| compound | space group | method | result |
|---|---|---|---|
| In4AlAs5 | R3m | the study of doping limits (r2SCAN+rVV10, against HSE06's band edges) | p-type doping limit above the valence-band top -0.55 eV; n-type doping limit below the conduction-band bottom -0.88 eV |
| sodium scandium sulfide (NaScS$_{2}$) | R-3m, no. 166 | the study of doping limits (r2SCAN, against HSE06's band edges) | p-type doping limit above the valence-band top 0.15 eV; n-type doping limit below the conduction-band bottom -0.53 eV; higher doping limit 0.15 eV |